1. CaYb2O4 (space group Pnma): r2SCAN average volume of calcium atoms by Bader partitioning 11.9 Å³, average volume of ytterbium atoms by Bader partitioning 12.1 Å³, average volume of oxygen atoms by Bader partitioning 14.1 Å³
2. Li₈SrCd₄ (space group I4/mmm, No. 139): r2SCAN average volume of lithium atoms by Bader partitioning 4.4 Å³, average volume of strontium atoms by Bader partitioning 24.9 Å³, average volume of cadmium atoms by Bader partitioning 55.6 Å³
3. Sr₂Cu₃Zn₂ (space group C2/m, No. 12): r2SCAN average volume of strontium atoms by Bader partitioning 21.2 Å³, average volume of copper atoms by Bader partitioning 21.0 Å³, average volume of zinc atoms by Bader partitioning 19.9 Å³
4. Rb₂HgHCl₅ (space group Cmc2₁, No. 36): r2SCAN+rVV10 average volume of rubidium atoms by Bader partitioning 26.9 Å³, average volume of mercury atoms by Bader partitioning 21.8 Å³, average volume of hydrogen atoms by Bader partitioning 2.8 Å³, average volume of chlorine atoms by Bader partitioning 33.2 Å³
5. CaMoF6 (space group C2/m): r2SCAN+U average volume of calcium atoms by Bader partitioning 12.0 Å³, average volume of molybdenum atoms by Bader partitioning 10.5 Å³, average volume of fluorine atoms by Bader partitioning 17.2 Å³
6. magnesium thioaluminate (space group I4̄, No. 82): r2SCAN average volume of magnesium atoms by Bader partitioning 6.5 Å³, average volume of aluminum atoms by Bader partitioning 5.2 Å³, average volume of sulfur atoms by Bader partitioning 34.5 Å³
7. MgMn₆Nb₄O₁₈ (space group P3, No. 143): r2SCAN+U average volume of magnesium atoms by Bader partitioning 4.7 Å³, average volume of manganese atoms by Bader partitioning 9.3 Å³, average volume of niobium atoms by Bader partitioning 9.4 Å³, average volume of oxygen atoms by Bader partitioning 13.5 Å³
8. La₃PuO₈ (space group Cmcm, No. 63): r2SCAN+U average volume of lanthanum atoms by Bader partitioning 18.5 Å³, average volume of plutonium atoms by Bader partitioning 12.8 Å³, average volume of oxygen atoms by Bader partitioning 13.7 Å³
9. Cu₂TaF₈ (space group P3̄m1, No. 164): r2SCAN+U average volume of copper atoms by Bader partitioning 12.8 Å³, average volume of tantalum atoms by Bader partitioning 8.6 Å³, average volume of fluorine atoms by Bader partitioning 13.9 Å³
10. Mg2Pt2In (space group P4/mbm): r2SCAN average volume of magnesium atoms by Bader partitioning 5.4 Å³, average volume of platinum atoms by Bader partitioning 28.0 Å³, average volume of indium atoms by Bader partitioning 20.8 Å³
11. CsReO4 (space group Pnma): r2SCAN average volume of cesium atoms by Bader partitioning 35.4 Å³, average volume of rhenium atoms by Bader partitioning 12.1 Å³, average volume of oxygen atoms by Bader partitioning 19.0 Å³
12. Ag₄Au₃Zn (space group Immm, No. 71): r2SCAN average volume of silver atoms by Bader partitioning 16.5 Å³, average volume of gold atoms by Bader partitioning 19.3 Å³, average volume of zinc atoms by Bader partitioning 12.8 Å³